Calculated properties

H₃OBF₄ [P1̄] by r2SCAN + SOC => valence spin splitting 0.00 meV, valence spin splitting coefficient α 0.00 eV Å, conduction spin splitting 0.00 meV, conduction spin splitting coefficient α 0.00 eV Å
gold(III) selenide [C2/c] by r2SCAN + SOC => valence spin splitting 0.00 meV, valence spin splitting coefficient α 0.00 eV Å, conduction spin splitting 0.00 meV, conduction spin splitting coefficient α 0.00 eV Å
C₄H₃BrClN₃ [P2₁/c] by r2SCAN + SOC => valence spin splitting 0.00 meV, valence spin splitting coefficient α 0.00 eV Å, conduction spin splitting 0.00 meV, conduction spin splitting coefficient α 0.00 eV Å
Nb₉O₂₅P [I4̄] by r2SCAN + SOC => valence spin splitting 3 meV, conduction spin splitting 0.00 meV
yttrium fluorosulfide [Pnma] by r2SCAN + SOC => valence spin splitting 0.00 meV, valence spin splitting coefficient α 0.00 eV Å, conduction spin splitting 0.00 meV, conduction spin splitting coefficient α 0.00 eV Å
strontium tungsten oxide (Sr₂WO₅) [C2/c] by r2SCAN + SOC => valence spin splitting 0.00 meV, valence spin splitting coefficient α 0.00 eV Å, conduction spin splitting 0.00 meV, conduction spin splitting coefficient α 0.00 eV Å
titanium tin oxide (TiSn₄O₁₀) [P1̄] by r2SCAN + SOC => valence spin splitting 0.00 meV, valence spin splitting coefficient α 0.00 eV Å, conduction spin splitting 0.00 meV, conduction spin splitting coefficient α 0.00 eV Å
lithium lead gallium bromide (LiPb₂GaBr₆) [R3] by r2SCAN + SOC => valence spin splitting 14 meV, valence spin splitting coefficient α 0.11 eV Å, conduction spin splitting 180 meV, conduction spin splitting coefficient α 1.1 eV Å